DFT (r2SCAN) predicts that Cd4ZnO5 (R3m) (evaluated at temperature T = 300 K) has a single-grain lattice thermal conductivity κl (a axis, 100 nm grain) of 6.0 W m⁻¹ K⁻¹, a lattice thermal conductivity κL of an individual 100 nm crystallite along the b axis of 6.0 W m⁻¹ K⁻¹ and a c-axis κph within one 100 nm crystallite of 3.3 W m⁻¹ K⁻¹.
r2SCAN+U predicts that SrCrAsO6 (P312) (at 300 K) has a single-grain lattice thermal conductivity κl (a axis, 100 nm grain) of 4.2 W m⁻¹ K⁻¹, a lattice thermal conductivity κL of an individual 100 nm crystallite along the b axis of 4.2 W m⁻¹ K⁻¹ and a c-axis κph within one 100 nm crystallite of 2.2 W m⁻¹ K⁻¹.
r2SCAN+U gives hexagonal MnScO3 (evaluated at temperature T = 600 K) a single-grain lattice thermal conductivity κl (a axis, 100 nm grain) of 3.2 W m⁻¹ K⁻¹, a lattice thermal conductivity κL of an individual 100 nm crystallite along the b axis of 3.2 W m⁻¹ K⁻¹ and a c-axis κph within one 100 nm crystallite of 5.0 W m⁻¹ K⁻¹.
DFT (r2SCAN) gives ZnBe2Se3 (Cc) (at 300 K) a single-grain lattice thermal conductivity κl (a axis, 100 nm grain) of 7.6 W m⁻¹ K⁻¹, a lattice thermal conductivity κL of an individual 100 nm crystallite along the b axis of 6.6 W m⁻¹ K⁻¹ and a c-axis κph within one 100 nm crystallite of 8.1 W m⁻¹ K⁻¹.
DFT (r2SCAN) predicts that RbLuBeF6 (P21/m) (evaluated at temperature T = 600 K) has a single-grain lattice thermal conductivity κl (a axis, 100 nm grain) of 1.1 W m⁻¹ K⁻¹, a lattice thermal conductivity κL of an individual 100 nm crystallite along the b axis of 1.5 W m⁻¹ K⁻¹ and a c-axis κph within one 100 nm crystallite of 1.1 W m⁻¹ K⁻¹.
DFT (r2SCAN) predicts that CsNaHfO3 (Cmcm) (evaluated at temperature T = 600 K) has a single-grain lattice thermal conductivity κl (a axis, 100 nm grain) of 1.5 W m⁻¹ K⁻¹, a lattice thermal conductivity κL of an individual 100 nm crystallite along the b axis of 1.0 W m⁻¹ K⁻¹ and a c-axis κph within one 100 nm crystallite of 2.8 W m⁻¹ K⁻¹.
DFT (r2SCAN) predicts that Ba3ScRhO6 (R-3c) (at 300 K) has a single-grain lattice thermal conductivity κl (a axis, 100 nm grain) of 2.9 W m⁻¹ K⁻¹, a lattice thermal conductivity κL of an individual 100 nm crystallite along the b axis of 2.9 W m⁻¹ K⁻¹ and a c-axis κph within one 100 nm crystallite of 7.0 W m⁻¹ K⁻¹.
DFT (r2SCAN) predicts that BaTb2PdO5 (P4/mbm) (evaluated at temperature T = 600 K) has a single-grain lattice thermal conductivity κl (a axis, 100 nm grain) of 1.6 W m⁻¹ K⁻¹, a lattice thermal conductivity κL of an individual 100 nm crystallite along the b axis of 1.6 W m⁻¹ K⁻¹ and a c-axis κph within one 100 nm crystallite of 2.0 W m⁻¹ K⁻¹.
r2SCAN+U predicts that CaV(CO3)2 (R-3) (evaluated at temperature T = 300 K) has a single-grain lattice thermal conductivity κl (a axis, 100 nm grain) of 5.8 W m⁻¹ K⁻¹, a lattice thermal conductivity κL of an individual 100 nm crystallite along the b axis of 5.8 W m⁻¹ K⁻¹ and a c-axis κph within one 100 nm crystallite of 4.7 W m⁻¹ K⁻¹.
r2SCAN+rVV10 gives AuGaSe2 (P42/m) (evaluated at temperature T = 300 K) a single-grain lattice thermal conductivity κl (a axis, 100 nm grain) of 1.3 W m⁻¹ K⁻¹, a lattice thermal conductivity κL of an individual 100 nm crystallite along the b axis of 1.3 W m⁻¹ K⁻¹ and a c-axis κph within one 100 nm crystallite of 2.9 W m⁻¹ K⁻¹.
DFT (r2SCAN) gives Sm2ReO5 (P4/n) (at 300 K) a single-grain lattice thermal conductivity κl (a axis, 100 nm grain) of 2.7 W m⁻¹ K⁻¹, a lattice thermal conductivity κL of an individual 100 nm crystallite along the b axis of 2.7 W m⁻¹ K⁻¹ and a c-axis κph within one 100 nm crystallite of 2.9 W m⁻¹ K⁻¹.
DFT (r2SCAN) predicts that Y3CuGeS7 (P63) (evaluated at temperature T = 300 K) has a single-grain lattice thermal conductivity κl (a axis, 100 nm grain) of 1.3 W m⁻¹ K⁻¹, a lattice thermal conductivity κL of an individual 100 nm crystallite along the b axis of 1.3 W m⁻¹ K⁻¹ and a c-axis κph within one 100 nm crystallite of 1.7 W m⁻¹ K⁻¹.
DFT (r2SCAN) gives MgZn4Se5 (P3m1) (evaluated at temperature T = 300 K) a single-grain lattice thermal conductivity κl (a axis, 100 nm grain) of 7.3 W m⁻¹ K⁻¹, a lattice thermal conductivity κL of an individual 100 nm crystallite along the b axis of 7.3 W m⁻¹ K⁻¹ and a c-axis κph within one 100 nm crystallite of 3.8 W m⁻¹ K⁻¹.
DFT (r2SCAN) gives LiMgAlF6 (P321) (at 300 K) a single-grain lattice thermal conductivity κl (a axis, 100 nm grain) of 4.4 W m⁻¹ K⁻¹, a lattice thermal conductivity κL of an individual 100 nm crystallite along the b axis of 4.4 W m⁻¹ K⁻¹ and a c-axis κph within one 100 nm crystallite of 4.6 W m⁻¹ K⁻¹.
r2SCAN+rVV10 gives Ca5Bi3F (I4/mcm) (evaluated at temperature T = 600 K) a single-grain lattice thermal conductivity κl (a axis, 100 nm grain) of 0.51 W m⁻¹ K⁻¹, a lattice thermal conductivity κL of an individual 100 nm crystallite along the b axis of 0.51 W m⁻¹ K⁻¹ and a c-axis κph within one 100 nm crystallite of 0.55 W m⁻¹ K⁻¹.
DFT (r2SCAN) predicts that AgPdO(PO4) (P-1) (evaluated at temperature T = 300 K) has a single-grain lattice thermal conductivity κl (a axis, 100 nm grain) of 2.1 W m⁻¹ K⁻¹, a lattice thermal conductivity κL of an individual 100 nm crystallite along the b axis of 1.4 W m⁻¹ K⁻¹ and a c-axis κph within one 100 nm crystallite of 1.9 W m⁻¹ K⁻¹.